At the DFT (LDA) level, Ti$_{2}$SiGe in Cmmm, #65 shows a unit-cell volume of 116.1 Å³ and a number of formula units Z of 2.

At the MACE-MPA-0 (machine-learned potential) level, BiOF (bismuthyl fluoride) in R-3m, #166 shows a cell volume V (hexagonal axes) of 291.0 Å³ and a number of formula units Z of 6.

At the DFT (PBE) level, In$_{3}$Al$_{3}$P$_{5}$As in Pmm2, #25 shows a unit cell volume of 286.6 Å³ and a number of atoms in the cell of 12.

At the DFT (PBEsol) level, InNbO4 in F-43m shows a volume of the conventional unit cell of 703.8 Å³ and a number of atoms in the cell of 24.

According to DFT (PBEsol), Co$_{3}$Cu$_{3}$Sn$_{2}$ in Pmm2, #25 has a unit cell volume of 103.2 Å³, a number of atoms in the cell of 8 and a volume per atom of 12.90 Å³.

According to PET-OMat-S+D3(BJ) (machine-learned potential), Sn2TeSe4S2 in C2 has a volume of the conventional unit cell of 451.6 Å³ and a number of atoms in the cell of 18.

At the DFT (PBE) level, AgHgF$_{7}$ in C2/c, #15 shows a volume of the unit cell of 752.4 Å³, a number of atoms in the cell of 36 and a volume per atom of 20.90 Å³.

At the HSE06+D3 level, NaGeP in R3m, #160 shows a unit cell volume (hexagonal axes, 9 atoms) of 185.7 Å³.

According to DFT (r2SCAN), CaCdSi2O6 in C2/c has a cell volume (40 atoms) of 488.0 Å³ and a volume per atom of 12.20 Å³.

According to DFT (PBEsol), LiPdH in P-6m2, #187 has a cell volume of 32.88 Å³ and a number of atoms in the cell of 3.

According to PET-OMAD-S (machine-learned potential), Mg$_{2}$Pd in I4/mcm, #140 has a unit cell volume (Z = 4) of 224.7 Å³.

According to DFT (PBEsol), TaTiNbAu in P4mm, #99 has a volume of the unit cell of 68.08 Å³ and a number of formula units Z of 1.

According to r2SCAN+D3(BJ), C12H10N2Te2 in P1 has a volume of the conventional unit cell (Z = 1) of 304.0 Å³.

According to rev-vdW-DF2, NbSn$_{2}$S$_{3}$Se$_{3}$ in R3, #146 has a volume of the conventional unit cell (hexagonal axes) of 660.7 Å³ and a number of formula units Z of 3.

According to DFT (LDA), Bi$_{4}$Te$_{4}$SeS in P2/m, #10 has a volume of the conventional unit cell of 304.4 Å³ and a number of formula units Z of 1.

At the HSEsol level, Gd$_{3}$Si$_{7}$ in Cmmm, #65 shows a unit cell volume of 374.7 Å³, a number of atoms in the cell of 20 and a volume per atom of 18.74 Å³.